compound & symmetry & case & method & remark & result \\
\hline
D019 WCo3 & P63/mmc & dilute Ti solute & DFT-r2SCAN & it replaces W; with a chemical potential of 0.0 eV for the replaced atom & dissolution energy from the elemental solute -0.90 eV \\
CaF2-type CoSi$_2$ & - & dilute Se impurity & DFT-r2SCAN & it replaces Si; with a chemical potential of -0.25 eV for the replaced atom & dissolution energy from the elemental solute 1.11 eV \\
orthorhombic CrNiSi & Pnma & dilute B on the Si site ($\mathrm{B_{Si}}$) & DFT-r2SCAN & with a chemical potential of -0.9 eV for the replaced atom & dissolution energy from the elemental solute 0.07 eV \\
rhombohedral Pt$_2$Te$_3$ & R$\bar{3}$m & dilute Sc impurity & r2SCAN+rVV10 & it replaces Te; with a chemical potential of -0.52 eV for the replaced atom & dissolution energy from the elemental solute -1.76 eV \\
cubic Nb$_4$Ni$_2$N & Fd$\bar{3}$m & dilute Cr impurity & DFT-r2SCAN & it replaces Nb; with a chemical potential of -0.46 eV for the replaced atom & dissolution energy from the elemental solute 0.35 eV \\
L12 FePt3 & Pm-3m & dilute Y solute & DFT-r2SCAN & it replaces Fe; with a chemical potential of -0.96 eV for the replaced atom & dissolution energy from the elemental solute -3.30 eV \\
rhombohedral Ti$_5$Si & R32 & dilute Au impurity & DFT-r2SCAN & it replaces Si; with a chemical potential of -2.14 eV for the replaced atom & dissolution energy from the elemental solute -1.16 eV \\
cubic BaIrP & P2$_1$3 & dilute Cu impurity & DFT-r2SCAN & it replaces Ir; with a chemical potential of -0.79 eV for the replaced atom & dissolution energy from the elemental solute -0.04 eV \\
cubic Sc$_3$GaN & Pm$\bar{3}$m & dilute Hf impurity & DFT-r2SCAN & it replaces Sc; with a chemical potential of -0.72 eV for the replaced atom & dissolution energy from the elemental solute -0.03 eV \\
theta-TaN & - & dilute W impurity & DFT-r2SCAN & it replaces Ta; with a chemical potential of -1.59 eV for the replaced atom & dissolution energy from the elemental solute 0.27 eV \\
ε-Cu$_3$Sn & Pmmn & dilute Mn impurity & DFT-r2SCAN & it replaces Sn; with a chemical potential of 0.0 eV for the replaced atom & dissolution energy from the elemental solute 0.00 eV \\
orthorhombic HfCrP & Pnma & dilute Zr impurity & DFT-r2SCAN & it replaces Hf; with a chemical potential of -1.66 eV for the replaced atom & dissolution energy from the elemental solute -1.85 eV \\
tetragonal ZrCuGe$_2$ & P4/nmm & dilute Rh impurity & DFT-r2SCAN & it replaces Cu; with a chemical potential of -0.12 eV for the replaced atom & dissolution energy from the elemental solute -0.48 eV \\
anti-CdI2-type Ti$_2$O & - & dilute Fe impurity & DFT-r2SCAN & it replaces Ti; with a chemical potential of -0.33 eV for the replaced atom & dissolution energy from the elemental solute 1.65 eV \\
orthorhombic WFeB & Pnma & dilute Al impurity & DFT-r2SCAN & it replaces Fe; with a chemical potential of 0.0 eV for the replaced atom & dissolution energy from the elemental solute 0.39 eV \\
hexagonal ThAuSi & P$\bar{6}$m2 & dilute P impurity & DFT-r2SCAN & it replaces Si; with a chemical potential of -1.19 eV for the replaced atom & dissolution energy from the elemental solute -1.73 eV \\
hexagonal Ta$_2$N & P$\bar{3}$1m & dilute Hf on the Ta site ($\mathrm{Hf_{Ta}}$) & DFT-r2SCAN & with a chemical potential of -0.39 eV for the replaced atom & dissolution energy from the elemental solute -1.07 eV \\
hexagonal CaPt$_2$ & P6$_3$/mmc & dilute Cu impurity & DFT-r2SCAN & it replaces Pt; with a chemical potential of -0.75 eV for the replaced atom & dissolution energy from the elemental solute -0.12 eV \\
C54 TiSi$_2$ & - & dilute Ga impurity & DFT-r2SCAN & it replaces Si; with a chemical potential of 0.0 eV for the replaced atom & dissolution energy from the elemental solute 0.49 eV \\
hexagonal Ta$_3$AlC$_2$ & P6$_3$/mmc & dilute Si impurity & DFT-r2SCAN & it replaces Al; with a chemical potential of -0.37 eV for the replaced atom & dissolution energy from the elemental solute 0.12 eV \\
L12 Cu3Al & Pm-3m & dilute W solute & DFT-r2SCAN & it replaces Cu; with a chemical potential of -0.06 eV for the replaced atom & dissolution energy from the elemental solute 1.68 eV \\
cubic NbO & Pm$\bar{3}$m & dilute Hf on the Nb site ($\mathrm{Hf_{Nb}}$) & DFT-r2SCAN & with a chemical potential of -0.38 eV for the replaced atom & dissolution energy from the elemental solute -1.52 eV \\
tetragonal Ru$_4$Al$_3$B$_2$ & P4/mmm & dilute Ba impurity & DFT-r2SCAN & it replaces Al; with a chemical potential of -1.45 eV for the replaced atom & dissolution energy from the elemental solute 4.78 eV \\
ε-Fe$_2$N & - & dilute Pt impurity & DFT-r2SCAN & it replaces Fe; with a chemical potential of -0.04 eV for the replaced atom & dissolution energy from the elemental solute 1.28 eV \\
Ir & - & dilute Rh impurity & DFT-r2SCAN & it replaces Ir & dissolution energy from the elemental solute -0.09 eV; dissolution energy at saturation 0.02 eV; misfit volume ΔV -0.5 Å³ per solute atom; maximum binding energy between the solute and a neighbouring vacancy -0.04 eV \\